{"compound": "YMnGaO5", "space_group": "Pbam", "method": "r²SCAN+U", "lattice vibrational entropy at 50 K [J/(mol K)]": 4.0, "lattice vibrational entropy at 100 K [J/(mol K)]": 23.2, "lattice vibrational entropy at 200 K [J/(mol K)]": 77.6, "lattice vibrational entropy at 298 K [J/(mol K)]": 128.8, "lattice vibrational entropy at 600 K [J/(mol K)]": 245.6, "lattice vibrational entropy at 1000 K [J/(mol K)]": 342.4}
{"compound": "BaSi2P2", "space_group": "P42mc", "method": "r2SCAN", "lattice vibrational entropy at 50 K [J/(mol K)]": 15.0, "lattice vibrational entropy at 100 K [J/(mol K)]": 43.5, "lattice vibrational entropy at 200 K [J/(mol K)]": 96.0, "lattice vibrational entropy at 298 K [J/(mol K)]": 136.5, "lattice vibrational entropy at 600 K [J/(mol K)]": 216.5, "lattice vibrational entropy at 1000 K [J/(mol K)]": 278.5}
{"compound": "YAu₂(SO₄)₄", "space_group": "C2/m, monoclinic", "method": "r2SCAN", "lattice vibrational entropy at 50 K [J/(mol K)]": 44, "lattice vibrational entropy at 100 K [J/(mol K)]": 129, "lattice vibrational entropy at 200 K [J/(mol K)]": 288, "lattice vibrational entropy at 298 K [J/(mol K)]": 419, "lattice vibrational entropy at 600 K [J/(mol K)]": 722, "lattice vibrational entropy at 1000 K [J/(mol K)]": 987}
{"compound": "half-Heusler TbNiSb", "space_group": "F-43m", "method": "r2SCAN", "lattice vibrational entropy at 50 K [J/(mol K)]": 11.1, "lattice vibrational entropy at 100 K [J/(mol K)]": 39.0, "lattice vibrational entropy at 200 K [J/(mol K)]": 82.5, "lattice vibrational entropy at 298 K [J/(mol K)]": 110.4, "lattice vibrational entropy at 600 K [J/(mol K)]": 161.7, "lattice vibrational entropy at 1000 K [J/(mol K)]": 199.8}
{"compound": "ZrRuI₆", "space_group": "P31m, trigonal", "method": "r²SCAN+rVV10", "lattice vibrational entropy at 50 K [J/(mol K)]": 78.4, "lattice vibrational entropy at 100 K [J/(mol K)]": 170.4, "lattice vibrational entropy at 200 K [J/(mol K)]": 292.0, "lattice vibrational entropy at 298 K [J/(mol K)]": 368.8, "lattice vibrational entropy at 600 K [J/(mol K)]": 505.6, "lattice vibrational entropy at 1000 K [J/(mol K)]": 607.2}
{"compound": "BiScSe₃", "space_group": "P2₁/m, monoclinic", "method": "r²SCAN+rVV10", "lattice vibrational entropy at 50 K [J/(mol K)]": 32.0, "lattice vibrational entropy at 100 K [J/(mol K)]": 82.0, "lattice vibrational entropy at 200 K [J/(mol K)]": 154.5, "lattice vibrational entropy at 298 K [J/(mol K)]": 201.0, "lattice vibrational entropy at 600 K [J/(mol K)]": 286.5, "lattice vibrational entropy at 1000 K [J/(mol K)]": 350.0}
{"compound": "monoclinic Bi₄Ti₃O₁₂", "method": "r2SCAN", "lattice vibrational entropy at 50 K [J/(mol K)]": 51, "lattice vibrational entropy at 100 K [J/(mol K)]": 139, "lattice vibrational entropy at 200 K [J/(mol K)]": 306, "lattice vibrational entropy at 298 K [J/(mol K)]": 445, "lattice vibrational entropy at 600 K [J/(mol K)]": 737, "lattice vibrational entropy at 1000 K [J/(mol K)]": 971}
{"compound": "Sc₂Se₃", "space_group": "C2/c, monoclinic", "method": "r2SCAN", "lattice vibrational entropy at 50 K [J/(mol K)]": 17.0, "lattice vibrational entropy at 100 K [J/(mol K)]": 58.0, "lattice vibrational entropy at 200 K [J/(mol K)]": 126.0, "lattice vibrational entropy at 298 K [J/(mol K)]": 171.5, "lattice vibrational entropy at 600 K [J/(mol K)]": 256.0, "lattice vibrational entropy at 1000 K [J/(mol K)]": 319.0}
{"compound": "Sc₄As₃Te", "space_group": "Cmmm, orthorhombic", "method": "r2SCAN", "lattice vibrational entropy at 50 K [J/(mol K)]": 19.2, "lattice vibrational entropy at 100 K [J/(mol K)]": 77.6, "lattice vibrational entropy at 200 K [J/(mol K)]": 182.4, "lattice vibrational entropy at 298 K [J/(mol K)]": 255.2, "lattice vibrational entropy at 600 K [J/(mol K)]": 389.6, "lattice vibrational entropy at 1000 K [J/(mol K)]": 491.2}
{"compound": "Y₂CF₂", "space_group": "P-3m1, trigonal", "method": "r2SCAN", "lattice vibrational entropy at 50 K [J/(mol K)]": 5.5, "lattice vibrational entropy at 100 K [J/(mol K)]": 27.0, "lattice vibrational entropy at 200 K [J/(mol K)]": 76.0, "lattice vibrational entropy at 298 K [J/(mol K)]": 115.5, "lattice vibrational entropy at 600 K [J/(mol K)]": 195.5, "lattice vibrational entropy at 1000 K [J/(mol K)]": 257.5}
{"compound": "CuInSe2", "space_group": "I-42m", "method": "r²SCAN+rVV10", "lattice vibrational entropy at 50 K [J/(mol K)]": 32.4, "lattice vibrational entropy at 100 K [J/(mol K)]": 72.0, "lattice vibrational entropy at 200 K [J/(mol K)]": 128.8, "lattice vibrational entropy at 298 K [J/(mol K)]": 165.6, "lattice vibrational entropy at 600 K [J/(mol K)]": 233.6, "lattice vibrational entropy at 1000 K [J/(mol K)]": 284.4, "observed": "CuInSe2 (I-42d): standard entropy 163 J/(mol K) (298 K, EMF)"}
{"compound": "Cs₂MgH₄", "space_group": "I4/mmm, tetragonal", "method": "r2SCAN", "lattice vibrational entropy at 50 K [J/(mol K)]": 30.1, "lattice vibrational entropy at 100 K [J/(mol K)]": 65.8, "lattice vibrational entropy at 200 K [J/(mol K)]": 115.5, "lattice vibrational entropy at 298 K [J/(mol K)]": 154.0, "lattice vibrational entropy at 600 K [J/(mol K)]": 245.0, "lattice vibrational entropy at 1000 K [J/(mol K)]": 325.5}